DFT results

HSE06+D3 gives Ga8TeSe4S3 (P3m1) a unit-cell volume of 393.0 Å³ and a number of atoms in the cell of 16.
PET-MAD-S 1.6 (machine-learned potential) predicts that A15 PdV3 has a unit-cell volume (Z = 2) of 109.1 Å³ and a volume per atom of 13.64 Å³.
PBEsol gives W2Se (C2/m) a unit-cell volume (24 atoms) of 422.0 Å³.
r²SCAN+rVV10 predicts that LaNCl (C2/m) has a unit-cell volume of 260.6 Å³ and a number of formula units Z of 4.
r2SCAN predicts that AlAcLi2Se3S (Cm) has a unit-cell volume (16 atoms) of 372.3 Å³.
r²SCAN+rVV10 gives VOF3 (Imm2) a unit-cell volume (Z = 2) of 121.9 Å³.
PBEsol predicts that La3YO6 (P3m1) has a unit-cell volume (Z = 1) of 153.0 Å³.
r2SCAN gives Ni6Gd3Si2 (Im-3m) a unit-cell volume (44 atoms) of 673.2 Å³.
PBEsol predicts that K2MnReF12 (R-3m) has a unit-cell volume (hexagonal axes) of 707.3 Å³ and a number of atoms in the cell of 48.
PET-OMAD-S (machine-learned potential) predicts that Chevrel-phase LiMo6Se8 (R-3) has a unit-cell volume (hexagonal axes, Z = 3) of 882.0 Å³.
r²SCAN+rVV10 predicts that Cu2STe (I-42d) has a unit-cell volume of 327.3 Å³ and a number of atoms in the cell of 16.
SevenNet-0 (machine-learned potential) gives Hg3MgS2Se2 (Amm2) a unit-cell volume of 447.6 Å³, a number of formula units Z of 2 and a volume per atom of 27.97 Å³.
HSE06 predicts that O3-NaScO2 (R-3m) has a unit-cell volume (hexagonal axes, 12 atoms) of 140.2 Å³.
PBEsol predicts that indium(I) chloride (InCl) (Fm-3m) has a unit-cell volume (Z = 4) of 245.8 Å³.
r2SCAN gives Cs2Te3 (Cmc21) a unit-cell volume (20 atoms) of 940.8 Å³.
CHGNet 0.3.0 (machine-learned potential) gives Sr2PtCu (P63/mmc) a unit-cell volume of 259.1 Å³ and a number of atoms in the cell of 8.
r2SCAN gives CoFeP2 (Pmc21) a unit-cell volume of 90.16 Å³ and a number of formula units Z of 2.
r2SCAN gives In2Ag3Ca (C2/m) a unit-cell volume (24 atoms) of 527.8 Å³.
r2SCAN gives Zr2O (P-3m1) a unit-cell volume (Z = 1) of 48.28 Å³.
non-SCC DFTB (tight binding) gives 14H-SiC (P3m1) a unit-cell volume (28 atoms) of 295.1 Å³.
SevenNet-0 (machine-learned potential) predicts that Mn4Co3Fe2 (C2/m) has a unit-cell volume of 190.6 Å³ and a number of formula units Z of 2.
PBEsol gives CaRuCdH6 (Cm) a unit-cell volume (18 atoms) of 165.4 Å³.
MACE-MPA-0 (machine-learned potential) predicts that In2Cu2Ni2TiZr (P-4m2) has a unit-cell volume (8 atoms) of 124.2 Å³.
PBEsol predicts that Al3Co4Ni2 (P-3m1) has a unit-cell volume of 101.2 Å³ and a number of formula units Z of 1.